DFT results

Q: What does r2SCAN+rVV10 give for beta-rhenium tetrachloride (001) (Cl termination above Cl and Cl)?
A: The γ$_{surf}$ is 0.1 J/m².

Task: estimate the GGA-PBEsol result for Al$_{3}$Cu$_{8}$ (space group C2/m, no. 12).
Answer: volume per atom 12 A^3/atom

Task: estimate the r²SCAN result for Ge$_{3}$O$_{8}$Sr$_{2}$ (space group P2$_{1}$/c, no. 14).
Answer: energy separation ΔE to the next valence band 0.00 eV

Q: What does r2SCAN+rVV10 give for C9H12N2O4 (space group Cc)?
A: The 2p orbital population per C atom (occupied states) is 2.6, the centroid of the occupied C 2p PDOS (E$_{VBM}$ = 0) is -4.39 eV, the 1s orbital population per H atom (occupied states) is 0.7, the centroid of the occupied H 1s PDOS (E$_{VBM}$ = 0) is -5.93 eV, the 2p orbital population per O atom (occupied states) is 4.7 and the centroid of the occupied O 2p PDOS (E$_{VBM}$ = 0) is -3.06 eV.

Q: What does r²SCAN give for Sc2CoIn8 (space group P4/mmm) (remark: metallic, and in good metals electrons carry most of the heat)?
A: The B/G is 2.19, the longitudinal sound velocity is 3.99 km/s, the sound velocity v$_{T}$ (shear mode) is 2.12 km/s, the mean acoustic wave velocity is 2.37 km/s, the Debye temperature is 254 K and the κ$_{min}$ is 0.59 W m-1 K-1.

Task: estimate the r²SCAN result for MoSn$_{2}$ (space group I4/mcm, no. 140).
Answer: d$_{NN}$(Mo–Mo) 2.71 Å and nearest-neighbour bond length d(Mo–Sn) 2.90 Å

Q: What does Boltzmann equation in PET-MAD, on a structure that the potential relaxed and DFT didn't give for Al$_{2}$GaP$_{4}$RbZn (space group R3m, no. 160) (temperature: 300)?
A: The relative coherence contribution to the lattice thermal conductivity at 300 K (BTE, machine-learned potential) is 0.93 %, the four-phonon scattering rate normalized to the total rate for heat-carrying phonons at 300 K (BTE with MLP force constants) is 14.1 %, the phonon mean free path at 50% cumulative lattice thermal conductivity at 300 K (BTE, machine-learning potential) is 27.2 nm, the κ$_{L}$ along a at 300 K (MLIP, BTE) is 12.50 W m-1 K-1, the lattice thermal conductivity along the b axis at 300 K from the Boltzmann transport equation with a machine-learning potential is 12.50 W m-1 K-1 and the lattice thermal conductivity κ$_{L}$ in the c direction at 300 K from the phonon BTE with a machine learning interatomic potential is 1.69 W m-1 K-1.

Task: estimate the GGA-PBEsol result for CoP$_{2}$U (space group P4/nmm, no. 129).
Answer: electronic density of states near the Fermi level (within about 0.2 eV) 1.632 states/eV per atom, spin polarization P close to the Fermi level 46.40 % and largest atomic spin magnetic moment 1.151 Bohr magnetons